DFT results

With PBEsol+DMFT, we obtain for tistarite (Ti2O3) a largest long-lived d-shell local moment in the paramagnetic state of 0.168 μB, a largest instantaneous d-shell magnetic moment of 1.330 μB and a QP mass enhancement of 1.367.